DFT results

crystal & space group & method & magnetic moment [μB per formula unit] \\
\hline
Na₂Pt₃Al₉ & Cmcm, no. 63 & r²SCAN & 0.00 \\